Simulation summary

When tetragonal Sc₂HfLi [#123] is calculated with DFT-HSE06, the volume of the unit cell is 93.31 Å³ and the number of formula units Z is 1. When tetragonal PdRh₂Zn [#119] is calculated with DFT-HSE06, the unit cell volume is 110.8 Å³ and the number of formula units Z is 2. When tetragonal ScMoGe [#129] is calculated with DFT-r2SCAN, the unit-cell volume (Z = 2) is 106.0 Å³ and the volume per atom is 17.67 Å³. When cubic WCo₇ [#225] is calculated with DFT-PBEsol, the volume of the unit cell (32 atoms) is 348.5 Å³ and the volume per atom is 10.89 Å³. We ran DFT-PBEsol on hexagonal La₂In [#194] and found that its conventional cell volume is 185.7 Å³, its number of atoms in the cell is 6 and its volume per atom is 30.95 Å³. We ran DFT-HSE06 on L12 Ni₃Sn [#221] and found that its unit-cell volume is 50.00 Å³ and its number of atoms in the cell is 4. When tetragonal MoPd₂NiGe₂ [#115] is calculated with DFT-PBE, the unit-cell volume (6 atoms) is 90.88 Å³. When tetragonal NaBiTi₂O₆ [#123] is calculated with DFT-PBE, the unit cell volume (10 atoms) is 118.6 Å³ and the volume per atom is 11.86 Å³. When Hf2Co4MgZn [Amm2] is calculated with DFT-PBEsol, the cell volume (16 atoms) is 215.5 Å³. We ran DFT-PBE on tetragonal GeSiS₄ [#82] and found that its cell volume V is 291.0 Å³, its number of formula units Z is 2 and its volume per atom is 24.25 Å³. When rhombohedral Ca₂N [#166] is calculated with DFT-r2SCAN, the unit-cell volume (hexagonal axes, 9 atoms) is 216.9 Å³. We ran r2SCAN+rVV10 on KCu2NbSe4 [Ama2] and found that its unit cell volume is 808.6 Å³ and its number of atoms in the cell is 32. When tetragonal Zr₄PtCu [#123] is calculated with EAM (force field), the cell volume is 118.2 Å³ and the number of atoms in the cell is 6. We ran SevenNet-l3i5 (machine-learned potential) on tetragonal NbTi₆Mo [#123] and found that its conventional cell volume is 134.4 Å³ and its number of atoms in the cell is 8. We ran r2SCAN+rVV10 on triclinic (SF₂)(N₃S₃F₃) [#1] and found that its conventional cell volume (12 atoms) is 196.9 Å³. When orthorhombic HgCl₂ [#62] is calculated with B3LYP (remark: it relaxed far from the starting structure), the conventional cell volume is 454.2 Å³ and the number of atoms in the cell is 12. When hexagonal LiBa₂CuSb₂ [#187] is calculated with PET-MAD-S 1.6+D3(BJ) (machine-learned potential), the unit cell volume is 177.8 Å³ and the number of formula units Z is 1. When tetragonal CrPd₂Rh [#123] is calculated with DFT-PBEsol, the unit cell volume is 54.89 Å³ and the number of formula units Z is 1. We ran DFT-PBE on orthorhombic AlHfTaO₆ [#43] and found that its unit cell volume (Z = 8) is 905.8 Å³. We ran GFN1-xTB (tight binding) on SnGe7 [P3m1] and found that its cell volume is 201.7 Å³ and its number of atoms in the cell is 8. When tetragonal Mn₅Fe₂Co₇ [#123] is calculated with DFT-PBEsol, the unit cell volume (14 atoms) is 155.4 Å³ and the volume per atom is 11.10 Å³. We ran HISS on tetragonal Pd₂PtSn [#123] and found that its unit cell volume (4 atoms) is 63.52 Å³. When monoclinic PbZn₃TeSeS₂ [#6] is calculated with DFT (LDA), the unit-cell volume (8 atoms) is 188.3 Å³. We ran optB88-vdW on tetragonal Ti₂SiSbTe₂ [#115] and found that its volume of the conventional unit cell (6 atoms) is 126.4 Å³ and its volume per atom is 21.07 Å³. When monoclinic LaAlS₂ [#11] is calculated with DFT-r2SCAN, the volume of the unit cell (8 atoms) is 173.8 Å³. When trigonal LiYTe₂ [#164] is calculated with MACE-MPA-0 (machine-learned potential), the unit-cell volume is 115.6 Å³, the number of formula units Z is 1 and the volume per atom is 28.91 Å³. When chalcopyrite CuAlS₂ is calculated with PET-OMAD-S (machine-learned potential), the cell volume is 288.8 Å³ and the number of atoms in the cell is 16. We ran r2SCANh on orthorhombic TlBi₂O₄Br [#38] and found that its cell volume V is 296.3 Å³ and its number of atoms in the cell is 16. We ran r2SCAN+D3(BJ) on monoclinic HfZrS₄ [#10] and found that its unit cell volume is 273.6 Å³, its number of formula units Z is 2 and its volume per atom is 22.80 Å³. We ran DFT-r2SCAN on rhombohedral K₃MoO₃F₃ [#146] and found that its volume of the conventional unit cell (hexagonal axes) is 510.9 Å³ and its number of formula units Z is 3. We ran DFT-r2SCAN on triclinic Na₇Sr₈Mn₈CoH₄₈ [#1] and found that its unit cell volume is 802.8 Å³, its number of atoms in the cell is 72 and its volume per atom is 11.15 Å³. When orthorhombic Ag₂Mg₂₉GeO₃₂ [#65] is calculated with DFT-r2SCAN, the unit cell volume (128 atoms) is 1231 Å³ and the volume per atom is 9.620 Å³.